DFT results

formula  space group  method  magnetic moment [Bohr magnetons per atom]
LaPtP  P2₁3  r2SCAN  0.0
Ti2S3  Cmc21  r²SCAN+rVV10  0.0
GaSBr  P3m1  HSE06+D3  0.0
tetragonal FeSi₂  -  r2SCAN  0.0
Rb₂Be₂Si₂O₇  Pnn2  r2SCAN  0.0
In2Si  P21/m  r2SCAN  0.0
BaCaZr8(PO4)12  P-1  r²SCAN+rVV10  0.0
KNb₃O₈  P2₁/m  r2SCAN  0.0